First-principles data

r2SCAN+U predicts that PuAgK$_{2}$Cl$_{8}$ [P-1] has a Bader partial charge averaged over K sites of 0.88 e, a Bader partial charge averaged over Ag sites of 0.85 e, a Bader partial charge averaged over Pu sites of 2.30 e and a Bader partial charge averaged over Cl sites of -0.61 e.
r2SCAN+rVV10 gives NiIn2Te4 [P1] a bulk modulus B$_{0}$ of 31 GPa.
r2SCAN meta-GGA gives RhCoTiGe [F-43m] a magnetic moment of 0.50 Bohr magnetons per atom.
r2SCAN shifted to the HSE06 gap gives K$_{3}$LaP$_{2}$O$_{8}$ [P2$_{1}$/m] a n$_{∞}$ of 1.63, an ε$_{∞}$ of 2.67, a n(589 nm) of 1.65, a double refraction at long wavelengths of 0.008, an optical birefringence at 589 nm of 0.009 and an Abbe value of 72.
r2SCAN+rVV10 gives N [P4$_{2}$/mnm] a m$_{e}$* of 1.30 m_e.
DFT (PBEsol) gives V2GaSi [P63/mmc] an elastic constant C$_{33}$ of 191.5 GPa, an elastic constant C$_{44}$ of 133.4 GPa and a Voigt-Reuss-Hill Poisson ratio ν$_{VRH}$ of 0.325.
MACE-MPA-0 (machine-learned potential) gives Ba$_{2}$NaSbO [P4/mmm] a lowest zone-centre optic mode frequency (negative when imaginary) of 38.85 cm-1.
r2SCAN+DMFT at 600 K with a fixed double counting, paramagnetic predicts that Co$_{4}$Mn$_{3}$Si [Im-3m] (double counting: fixed, bands: r2scan, kelvin: 600) has a DMFT-calculated electronic gap of the paramagnet of 0.0 eV, a max. long-lived local moment m$_{z}$ (DMFT, PM phase) of 3.17 μ_B and a largest equal-time local moment along one axis in DMFT of 3.41 μ_B.
r2SCAN meta-GGA predicts that BiYSr$_{2}$O$_{6}$ [Fm-3m] has an energy above the convex hull of 93 meV per atom, a cohesive energy of 5.28 eV per atom, a D$_{calc}$ of 6.18 g/cm^3 and a ΔE$_{f}$ with SOC of -2.530 eV per atom.
r2SCAN+U predicts that CdV$_{2}$O$_{9}$P$_{2}$ [Pnma] has a Curie point of 30 K, a mean-field estimate of the ordering temperature of 130 K, a Curie–Weiss θ of 128 K, a total magnon bandwidth W$_{mag}$ of 53 meV, a magnon stiffness constant D of 15 meV Å² and a magnetic exchange stiffness (A$_{ex}$) of 0.14 pJ/m.
r2SCAN+rVV10 gives amorphous Sn15Se85 (remark: a learned potential made the glass) a material density of 4.49 g/cm^3.
r2SCAN meta-GGA predicts that Ga$_{4}$BeRh$_{5}$ [P4/mmm] has an interband ε$_{2}$ at 0.5 eV of 20, an interband ε$_{2}$ at 0.75 eV of 15, an interband ε$_{2}$ at 1 eV of 19, an interband ε$_{2}$ at 1.25 eV of 21, an interband ε$_{2}$ at 1.5 eV of 20 and an interband ε$_{2}$ at 2 eV of 16.